DFT results

We ran HSE06 on orthorhombic ordered Sn$_{0.25}$Si$_{0.25}$Ge$_{0.5}$ (space group #42) (ε$_{biax}$ = +4.5% in the (010) plane, all other strains zero) and found that its N(E) within ~0.2 eV of E$_F$ is 0.021 states/eV per atom.
We ran r²SCAN on rhombohedral VFe$_2$Ni intermetallic (space group #166) (with the lattice vectors of MnFe$_2$Ni) (remark: doubtful) and found that its N(E) within ~0.2 eV of E$_F$ is 1.091 states/eV per atom, its ⟨v$_F$⟩ is 2.445 10⁵ m/s, its spin polarisation near the Fermi level is -46.93 % and its largest on-site spin moment is 2.879 Bohr magnetons.
We ran SOGGA11 on Mn3Ir (space group I4/mmm) and found that its N(E) within ~0.2 eV of E$_F$ is 1.573 states/eV per atom and its largest on-site spin moment is 0.002 Bohr magnetons. When Mn3Ir (L12 (AuCu3 type), Pm-3m) is measured, the ordered moment is 2.6 μB (for Mn).
We ran HISS on Hf2NbBi (space group P4/mmm) and found that its N(E) within ~0.2 eV of E$_F$ is 0.496 states/eV per atom, its ⟨v$_F$⟩ is 5.314 10⁵ m/s, its arithmetic mean of the Voigt and Reuss shear moduli is 69.56 GPa, its E$_{VRH}$ is 177.3 GPa, its elastic stiffness constant C$_{11}$ is 214.7 GPa and its elastic stiffness constant C$_{12}$ is 101.6 GPa.
When hexagonal FePdS$_2$ (iron palladium sulfide) (space group #187) (under an applied pressure of 8 GPa) is calculated with r²SCAN, the N(E) within ~0.2 eV of E$_F$ is 0.524 states/eV per atom.
We ran TPSS on tetragonal IrCoSi (iridium cobalt silicide) (space group #129) and found that its N(E) within ~0.2 eV of E$_F$ is 1.080 states/eV per atom.
We ran vdW-DF-C09 on rock-salt InSb (space group Fm-3m) (at 1 GPa) and found that its N(E) within ~0.2 eV of E$_F$ is 0.631 states/eV per atom and its ⟨v$_F$⟩ is 9.902 10⁵ m/s.
When tetragonal ScNb$_2$Mn$_3$ intermetallic (space group #123) is calculated with LDA (VWN), the N(E) within ~0.2 eV of E$_F$ is 1.082 states/eV per atom, the spin polarisation near the Fermi level is -45.61 % and the largest on-site spin moment is 1.693 Bohr magnetons.
We ran PBEsol on tetragonal FePt$_3$Cd$_2$ intermetallic (space group #123) (with the lattice vectors of FePt$_3$Zn$_2$) and found that its N(E) within ~0.2 eV of E$_F$ is 0.588 states/eV per atom, its spin polarisation near the Fermi level is -52.79 % and its largest on-site spin moment is 2.974 Bohr magnetons.
When the (0 1 0) face of monoclinic Ca$_3$Ag$_2$Ge$_4$ (calcium silver germanide) (space group #12) (4.4 Å thick film) is calculated with HSE06, the N(E) within ~0.2 eV of E$_F$ is 0.463 states/eV per atom.
We ran rMS-RPBEl on orthorhombic TaPt intermetallic (space group #63) and found that its N(E) within ~0.2 eV of E$_F$ is 0.876 states/eV per atom, its ⟨v$_F$⟩ is 3.331 10⁵ m/s and its energy difference ΔE with respect to the P4/mmm phase is 101.5 meV atom⁻¹.
When CaIr2Al7 (space group I4/mmm) is calculated with r²SCAN, the N(E) within ~0.2 eV of E$_F$ is 0.467 states/eV per atom, the arithmetic mean of the Voigt and Reuss shear moduli is 53.56 GPa, the E$_{VRH}$ is 136.2 GPa, the elastic stiffness constant C$_{11}$ is 183.5 GPa, the elastic stiffness constant C$_{12}$ is 45.84 GPa and the elastic stiffness constant C$_{13}$ is 71.14 GPa.
We ran HSE06 on orthorhombic Mo$_3$Pt$_5$ intermetallic (space group #25) (uniaxial strain ∥ [100]: +3.6%, transverse dimensions constant) and found that its N(E) within ~0.2 eV of E$_F$ is 0.578 states/eV per atom.
We ran r2SCAN+rVV10 on Al2Y3 (space group P4/mmm) (at 6 GPa) and found that its N(E) within ~0.2 eV of E$_F$ is 0.610 states/eV per atom.
When tetragonal LaScIr intermetallic (space group #129) is calculated with HSE06, the N(E) within ~0.2 eV of E$_F$ is 0.936 states/eV per atom.
We ran PBEsol on In4N2PAs (space group Pm) (+4.5% shear strain between [010] and [001]) and found that its N(E) within ~0.2 eV of E$_F$ is 0.153 states/eV per atom, its E$_{strain}$ is 3.968 meV atom⁻¹ and its shear stress is 1.266 GPa.
We ran TM on orthorhombic WB$_4$ (tungsten boride) (space group #71) (strained +1.12% in shear between [100] and [010]) and found that its N(E) within ~0.2 eV of E$_F$ is 0.084 states/eV per atom, its E$_{strain}$ is 1.011 meV atom⁻¹ and its shear stress is 3.387 GPa.
We ran PBEsol on Mg3Ga (space group I4/mmm) and found that its N(E) within ~0.2 eV of E$_F$ is 0.408 states/eV per atom and its ⟨v$_F$⟩ is 10.13 10⁵ m/s.
When orthorhombic Sr$_2$Rh$_2$Pd intermetallic (space group #71) is calculated with PBEsol, the N(E) within ~0.2 eV of E$_F$ is 0.707 states/eV per atom.
We ran LDA (VWN) on hexagonal Nb$_4$Zn$_3$ intermetallic (space group #191) (with the lattice vectors of Nb$_4$Al$_3$) (remark: doubtful) and found that its N(E) within ~0.2 eV of E$_F$ is 0.670 states/eV per atom.
We ran HSE12 on rhombohedral Ti$_3$N$_2$ (titanium nitride) (space group #167) and found that its N(E) within ~0.2 eV of E$_F$ is 0.266 states/eV per atom.
We ran r²SCAN on the (1 1 0) face of tetragonal Ru$_2$Ir$_3$Zn intermetallic (space group #123) (3.8 Å thick film) and found that its N(E) within ~0.2 eV of E$_F$ is 1.656 states/eV per atom.
When alpha-WB (ε$_{biax}$ = +0.5% in the (110) plane) is calculated with r²SCAN, the N(E) within ~0.2 eV of E$_F$ is 0.284 states/eV per atom, the E$_{strain}$ is 1.190 meV atom⁻¹ and the half-trace of the in-plane stress tensor (compression negative) is 3.745 GPa.
When orthorhombic Ir$_3$Au intermetallic (space group #65) (with the lattice vectors of Pt$_3$Au) is calculated with TM, the N(E) within ~0.2 eV of E$_F$ is 1.555 states/eV per atom.
When tetragonal ErZrCo$_2$ intermetallic (space group #123) is calculated with MS0, the N(E) within ~0.2 eV of E$_F$ is 0.464 states/eV per atom, the ⟨v$_F$⟩ is 5.488 10⁵ m/s, the spin polarisation near the Fermi level is 30.51 % and the largest on-site spin moment is 2.666 Bohr magnetons.
When V4RhPt (space group F-43m) (+2.4% biaxial strain in the (001) plane) is calculated with r²SCAN, the N(E) within ~0.2 eV of E$_F$ is 0.831 states/eV per atom, the E$_{strain}$ is 12.45 meV atom⁻¹ and the half-trace of the in-plane stress tensor (compression negative) is 6.130 GPa.
When trigonal RuIr intermetallic (space group #164) (ε$_{biax}$ = -2% in the (0001) plane) is calculated with vdW-DF (remark: doubtful: the average over energy may be far from the value at the Fermi level itself, and can even change the other way), the N(E) within ~0.2 eV of E$_F$ is 0.981 states/eV per atom.
When hexagonal Ti$_3$Ga intermetallic (space group #194) (with the lattice vectors of Ti$_3$Sn) is calculated with HSE12s, the N(E) within ~0.2 eV of E$_F$ is 0.485 states/eV per atom.
We ran PBEsol+U on tetragonal La$_3$Mg$_4$Y intermetallic (space group #123) (with the lattice vectors of Sr$_3$Mg$_4$Y) and found that its N(E) within ~0.2 eV of E$_F$ is 1.224 states/eV per atom.
We ran PBEsol on trigonal CGeSi (space group #164) and found that its N(E) within ~0.2 eV of E$_F$ is 0.244 states/eV per atom.
When CoGa2Al6 (space group P-62m) is calculated with WC, the N(E) within ~0.2 eV of E$_F$ is 0.265 states/eV per atom.
When tetragonal Zr$_2$PdBi$_3$ intermetallic (space group #115) (with the lattice vectors of Zr$_2$PdSb$_3$) is calculated with PBEsol, the N(E) within ~0.2 eV of E$_F$ is 0.593 states/eV per atom.